When trigonal Al2 C2 Ti1 W3 [P3m1] is calculated with PET-OMat-S (machine-learned potential), the unit cell volume is 108.0 Å³ and the number of formula units Z is 1.
When zircon-type scandium vanadate [I4₁/amd] is calculated with DFT (LDA), the volume of the unit cell is 267.9 Å³ and the number of atoms in the cell is 24.
When CdHg3S2Se2 [Amm2] is calculated with DFT-PBEsol, the cell volume (16 atoms) is 432.6 Å³ and the volume per atom is 27.04 Å³.
When tetragonal Au2 Ti1 [I4/mmm] is calculated with revPBE+D3, the conventional cell volume (Z = 2) is 97.26 Å³ and the volume per atom is 16.21 Å³.
When WC-type molybdenum mononitride is calculated with rev-vdW-DF2, the volume of the unit cell (2 atoms) is 20.19 Å³.
We ran DFT-r2SCAN on orthorhombic strontium iodide (SrI₂) [Pbca] and found that its conventional cell volume (Z = 8) is 1025 Å³ and its volume per atom is 42.69 Å³.
When Co2FeAl [Fm-3m] is calculated with optB88-vdW, the unit cell volume is 183.4 Å³ and the number of formula units Z is 4.
We ran MACE-MPA-0 (machine-learned potential) on rhombohedral Al2 Ca1 [R3̄m] (remark: doubtful: it relaxed to a cell whose proportions differ from the given one's by over 8%) and found that its unit cell volume (hexagonal axes) is 210.4 Å³ and its number of formula units Z is 3.
When LaEuHf2N4 [R-3m] is calculated with DFT-r2SCAN, the volume of the unit cell (hexagonal axes, Z = 3) is 335.8 Å³.
We ran DFT-PBE on rhombohedral Cu1 F4 Sc1 [R3̄m] and found that its volume of the conventional unit cell (hexagonal axes) is 220.3 Å³, its number of formula units Z is 3 and its volume per atom is 12.24 Å³.
We ran PET-OMat-S (machine-learned potential) on Mg6TiO8 [Fm-3m] and found that its volume of the conventional unit cell (60 atoms) is 619.3 Å³.
We ran r2SCAN+rVV10 on Cu2MgSnSe4 [I-42m] and found that its volume of the unit cell (Z = 2) is 379.0 Å³ and its volume per atom is 23.69 Å³.
We ran DFT (LDA) on trigonal chromium selenide bromide (CrSeBr) [P3m1] and found that its cell volume is 63.63 Å³ and its number of atoms in the cell is 3.
We ran DFT-r2SCAN on orthorhombic Ba1 Cu1 N4 Pu2 [Cmcm] and found that its cell volume V (Z = 4) is 486.7 Å³.
When triclinic Ag1 Au1 Cd1 O4 [P1̄] is calculated with DFT-PBEsol, the unit-cell volume is 174.2 Å³ and the number of formula units Z is 2.
When perovskite KVF3 [Pm-3m] is calculated with PBE0, the volume of the unit cell is 71.15 Å³ and the number of formula units Z is 1.
We ran vdW-DF on rhombohedral Bi1 Ca2 O6 Sb1 [R3̄] and found that its cell volume (hexagonal axes) is 461.3 Å³ and its number of formula units Z is 3.
When monoclinic Al2 O8 Ta1 V1 [P2] is calculated with PET-OMAD-S (machine-learned potential), the conventional cell volume (Z = 1) is 115.5 Å³.
We ran DFT-PBEsol on B2 PdCu [Pm-3m] and found that its unit cell volume is 26.01 Å³ and its number of formula units Z is 1.
When Ho2SiO5 [P21/c] is calculated with DFT-r2SCAN, the cell volume is 392.6 Å³ and the number of formula units Z is 4.
When monoclinic C1 N3 Zr4 [C2/m] is calculated with DFT-r2SCAN, the unit cell volume (16 atoms) is 197.1 Å³.
We ran DFT-r2SCAN on tetragonal ordered Mn₂Sn₀.₅Ge₀.₅ [P4/nmm] and found that its cell volume V is 187.2 Å³ and its number of atoms in the cell is 12.
We ran DFT-r2SCAN on spinel nickel ferrite and found that its cell volume V is 591.9 Å³ and its number of atoms in the cell is 56.
We ran DFT-HSE06 on monoclinic B2 Be3 N8 Si3 [Pc] and found that its unit cell volume (32 atoms) is 243.5 Å³.